Calculations on HgPt5Pd2 (space group I4/mmm) with HSE06 yield a volume of 15.6 Å3/atom. Calculations on ZrPd2Au (space group I4/mmm) (at 10 GPa) with PBEsol yield a volume of 15.6 Å3/atom. Calculations on IrCuZnGa (space group I-4m2) with r2SCAN yield a volume of 13.3 Å3/atom. Calculations on YCsO2 (space group R-3m, no. 166) with PBEsol yield a volume of 18.0 Å3/atom. Calculations on Sc4MgCaO8 (space group R3m, no. 160) with r2SCAN yield a volume of 12.6 Å3/atom. Calculations on Tl2PbZn2S4 (space group C2/m) with r2SCAN yield a volume of 25.2 Å3/atom. Calculations on ScMg3Cs2F12 (space group R-3m, no. 166) with r2SCAN yield a volume of 15.9 Å3/atom. Calculations on InHf (space group P4/nmm, no. 129) with r2SCAN+SOC yield a volume of 22.5 Å3/atom. With r2SCAN, we obtain for V2EuCaO8 (space group I-4m2, no. 119) a volume of 13.9 Å3/atom. Calculations on Pd5Rh (space group P4/mmm, no. 123) (-2% biaxial strain in the (100) plane) with TM yield a volume of 14.3 Å3/atom. Calculations on InLaSrS4 (space group Pnma, no. 62) with r2SCAN+rVV10 yield a volume of 24.1 Å3/atom. Calculations on Cr2ZrB4 (space group Immm, no. 71) with r2SCAN yield a volume of 9.2 Å3/atom.